First-principles data

Q: What does r²SCAN give for amorphous nickel-titanium-tantalum-nitrogen (68 at.% Ni, 12 at.% Ti, 11 at.% Ta and 9 at.% N) (remark: a learned potential made the glass)?
A: The S_vib at T = 300 K is 3.52 k_B per atom and the zero-point vibrational energy is 40.3 meV per atom.

Q: What does r²SCAN give for the La-Pt-Zn compound La2Pt5Zn3 (Ibam, orthorhombic)?
A: The E_above_hull is 71 meV per atom, the cohesive energy Ec is 4.96 eV per atom, the density of states at the Fermi level is 0.28 per eV per atom, the bare linear specific-heat coefficient γb is 6.7 mJ/(mol K²), the volumetric mass density is 12.5 g/cc and the E_form (SOC) is -0.860 eV per atom.

Q: What does r2SCAN+rVV10 give for rubidium technetium iodide (RbTcI6) (C2/m, monoclinic)?
A: The E_above_hull is 92 meV per atom, the cohesive energy Ec is 2.52 eV per atom, the density of states at the Fermi level is 0.36 per eV per atom, the bare linear specific-heat coefficient γb is 6.80 mJ/(mol K²), the volumetric mass density is 4.71 g/cc and the E_form (SOC) is -0.501 eV per atom.

Q: What does r²SCAN give for yttrium iron iridium boride (Y2Fe2Ir3B4) (Fmmm, orthorhombic)?
A: The E_above_hull is 42 meV per atom, the cohesive energy Ec is 6.43 eV per atom, the density of states at the Fermi level is 0.35 per eV per atom, the bare linear specific-heat coefficient γb is 9.0 mJ/(mol K²), the volumetric mass density is 10.21 g/cc and the E_form (SOC) is -0.632 eV per atom.

Task: estimate the r²SCAN result for the Rh-Pd-Pt compound RhPdPt2 (R-3m, rhombohedral).
Answer: E_above_hull 6 meV per atom, cohesive energy Ec 5.25 eV per atom, density of states at the Fermi level 1.17 per eV per atom, bare linear specific-heat coefficient γb 11.00 mJ/(mol K²), volumetric mass density 16.69 g/cc and E_form (SOC) -0.032 eV per atom

Task: estimate the r²SCAN result for zirconium zinc phosphide (Zr2ZnP) (P2_1/m, monoclinic).
Answer: E_above_hull 40 meV per atom, cohesive energy Ec 5.03 eV per atom, density of states at the Fermi level 0.44 per eV per atom, bare linear specific-heat coefficient γb 4.16 mJ/(mol K²) and volumetric mass density 6.58 g/cc

Q: What does r²SCAN give for the Ba-Pd-Pt-Sn compound BaPdPtSn (R3m, rhombohedral)?
A: The E_above_hull is 30 meV per atom, the cohesive energy Ec is 4.55 eV per atom, the density of states at the Fermi level is 0.56 per eV per atom, the bare linear specific-heat coefficient γb is 5.28 mJ/(mol K²), the volumetric mass density is 8.94 g/cc and the E_form (SOC) is -0.762 eV per atom.

Q: What does r²SCAN give for the Sr-In-Sn compound Sr2InSn5 (Immm, orthorhombic)?
A: The E_above_hull is 123 meV per atom, the cohesive energy Ec is 3.13 eV per atom, the density of states at the Fermi level is 0.44 per eV per atom, the bare linear specific-heat coefficient γb is 8.24 mJ/(mol K²), the volumetric mass density is 6.42 g/cc and the E_form (SOC) is -0.341 eV per atom.

Q: What does r2SCAN+rVV10 give for strontium silver antimonide (Sr3Ag4Sb4) (Immm, orthorhombic)?
A: The E_above_hull is 7 meV per atom, the cohesive energy Ec is 3.40 eV per atom, the density of states at the Fermi level is 0.15 per eV per atom, the bare linear specific-heat coefficient γb is 3.8 mJ/(mol K²), the volumetric mass density is 6.88 g/cc and the E_form (SOC) is -0.706 eV per atom.

Task: estimate the r²SCAN result for the La-Ni-Ir compound La4Ni3Ir (Pmm2, orthorhombic).
Answer: E_above_hull 22 meV per atom, cohesive energy Ec 5.01 eV per atom, density of states at the Fermi level 0.71 per eV per atom, bare linear specific-heat coefficient γb 13.36 mJ/(mol K²), volumetric mass density 8.30 g/cc and E_form (SOC) -0.398 eV per atom

Q: What does r²SCAN give for vanadium silicide (V5Si) (Cmmm, orthorhombic)?
A: The E_above_hull is 69 meV per atom, the cohesive energy Ec is 4.95 eV per atom, the density of states at the Fermi level is 0.79 per eV per atom, the bare linear specific-heat coefficient γb is 11.10 mJ/(mol K²) and the volumetric mass density is 6.00 g/cc.

Task: estimate the r2SCAN+rVV10 result for La8As3PSe4 (R-3m, rhombohedral).
Answer: E_above_hull 1 meV per atom, cohesive energy Ec 5.70 eV per atom, density of states at the Fermi level 0.41 per eV per atom, bare linear specific-heat coefficient γb 15.5 mJ/(mol K²) and volumetric mass density 6.12 g/cc

Task: estimate the r²SCAN result for the La-Pt-Zn compound La3Pt4Zn4 (Immm, orthorhombic).
Answer: specific heat capacity at 300 K 0.190 kJ/(kg K) and electronic contribution to the heat capacity 3 J/(mol K)

Task: estimate the PBEsol result for scandium vanadium oxide (ScVO4) (P2/c, monoclinic).
Answer: lowest optical-branch frequency at the BZ center (negative for an imaginary mode) 91.57 cm-1, mean linear thermal expansivity at 300 K 14.45 10⁻⁶/K, Grüneisen parameter at 300 K 2.170, isobaric heat capacity at 300 K 113.04 J/(mol K) and entropy at 298.15 K 97.50 J/(mol K)
When ScVO4 (zircon, I41/amd) is measured, the linear thermal expansion coefficient is 3.9 10⁻⁶/K (along a, 293 to 1473 K, high-temperature XRD).

Q: What does PBEsol+DMFT give for chromium palladium platinum nitride (Cr6PdPtN2) (Fm-3m, cubic) (+4.5% [001]/[110] shear strain)?
A: The γel is 75.87 mJ/(mol K²).

Task: estimate the PBEsol+DMFT result for Al2Ni (I4/mcm).
Answer: γel 2.808 mJ/(mol K²)

Q: What does PET-MAD, harmonic, on a structure that the potential relaxed and DFT didn't give for indium tungsten oxide (InWO3) (P-1, triclinic)?
A: The ω_upper/ω_lower of the lowest phonon gap (MLIP, 1 if none) is 1.1, the EZP (ML potential) is 61.7 meV per atom and the vibrational entropy at 298 K from a machine-learning potential is 108.0 J/(mol K).

Q: What does r²SCAN give for niobium iron arsenide (NbFeAs) (Pnma, orthorhombic)?
A: The S_vib(50 K) is 7.2 J/(mol K), the S_vib(100 K) is 27.9 J/(mol K), the S_vib(200 K) is 66.3 J/(mol K), the S_vib(298 K) is 93.0 J/(mol K), the S_vib(600 K) is 143.4 J/(mol K) and the S_vib(1000 K) is 181.2 J/(mol K).

Task: estimate the PBEsol+DMFT result for Ni2Co2GeSi (P4mm, tetragonal).
Answer: γel 24.072 mJ/(mol K²)

Task: estimate the r2SCAN+rVV10 result for Mg4TeSe2S (P-4m2, tetragonal).
Answer: CV at 50 K 54.4 J/(mol K), CV at 100 K 109.6 J/(mol K), CV at 200 K 164.8 J/(mol K), CV at 298 K 182.4 J/(mol K), CV at 600 K 195.2 J/(mol K) and CV at 1000 K 197.6 J/(mol K)

Task: estimate the r²SCAN result for TiC2O6 (P2_1/c, monoclinic).
Answer: S_vib(100 K) 39.6 J/(mol K), S_vib(200 K) 94.5 J/(mol K), S_vib(298 K) 141.3 J/(mol K), S_vib(600 K) 251.1 J/(mol K) and S_vib(1000 K) 351.0 J/(mol K)

Task: estimate the r²SCAN result for amorphous Zr59B25Ti16 (remark: a learned potential made the glass).
Answer: density of states at the Fermi level 0.86 per eV per atom and unrenormalized Sommerfeld coefficient γ 2.4 ×10⁻⁴ k_B/K per atom

Q: What does r2SCAN+rVV10 give for LiUO2(AsO4)·4H2O (P4/n)?
A: The CV at 50 K is 59 J/(mol K), the CV at 100 K is 136 J/(mol K), the CV at 200 K is 237 J/(mol K), the CV at 298 K is 300 J/(mol K), the CV at 600 K is 391 J/(mol K) and the CV at 1000 K is 439 J/(mol K).

Task: estimate the r²SCAN result for BiSc6P2Te3 (C2/m, monoclinic).
Answer: E_above_hull 49 meV per atom, cohesive energy Ec 4.73 eV per atom, density of states at the Fermi level 0.34 per eV per atom, bare linear specific-heat coefficient γb 9.6 mJ/(mol K²), volumetric mass density 5.45 g/cc and E_form (SOC) -1.391 eV per atom

Q: What does r2SCAN+rVV10 give for CuMn2InSe4 (I-42m)?
A: The CV at 50 K is 74.4 J/(mol K), the CV at 100 K is 136.8 J/(mol K), the CV at 200 K is 179.2 J/(mol K), the CV at 298 K is 189.6 J/(mol K), the CV at 600 K is 196.8 J/(mol K) and the CV at 1000 K is 198.4 J/(mol K).

Task: estimate the PBEsol+DMFT result for CoNiCu4 (P2/m).
Answer: γel 68.22 mJ/(mol K²)

Task: estimate the r2SCAN+rVV10 result for Cu4ZrTe4 (I-42m).
Answer: S_vib(50 K) 53.1 J/(mol K), S_vib(100 K) 144.9 J/(mol K), S_vib(200 K) 276.3 J/(mol K), S_vib(298 K) 360.9 J/(mol K), S_vib(600 K) 514.8 J/(mol K) and S_vib(1000 K) 629.1 J/(mol K)

Q: What does r²SCAN give for the Y-Zn-Al compound Y3ZnAl2 (P4/mmm, tetragonal)?
A: The E_above_hull is 15 meV per atom, the cohesive energy Ec is 3.94 eV per atom, the density of states at the Fermi level is 0.46 per eV per atom, the bare linear specific-heat coefficient γb is 6.48 mJ/(mol K²) and the volumetric mass density is 4.61 g/cc.

Q: What does r2SCAN+U+rVV10 give for potassium chromium bromide (K2CrBr6) (Fm-3m, cubic)?
A: The E_above_hull is 57 meV per atom, the density of states at the Fermi level is 0.75 per eV per atom, the bare linear specific-heat coefficient γb is 15.93 mJ/(mol K²) and the volumetric mass density is 3.86 g/cc.

Q: What does r²SCAN give for ZnCsBP2O8 (P-1, triclinic)?
A: The CV at 50 K is 51 J/(mol K), the CV at 100 K is 94 J/(mol K), the CV at 200 K is 156 J/(mol K), the CV at 298 K is 202 J/(mol K), the CV at 600 K is 274 J/(mol K) and the CV at 1000 K is 303 J/(mol K).

Task: estimate the r2SCAN+rVV10 result for the Sr-Cu compound SrCu (R-3m, rhombohedral).
Answer: E_above_hull 0.0 meV per atom, cohesive energy Ec 3.09 eV per atom, density of states at the Fermi level 0.47 per eV per atom, bare linear specific-heat coefficient γb 2.22 mJ/(mol K²) and volumetric mass density 4.10 g/cc

Task: estimate the r²SCAN result for the Tb-Ga compound TbGa6 (P4/nbm, tetragonal).
Answer: E_above_hull 0.0 meV per atom, density of states at the Fermi level 0.13 per eV per atom, bare linear specific-heat coefficient γb 2.17 mJ/(mol K²) and volumetric mass density 7.26 g/cc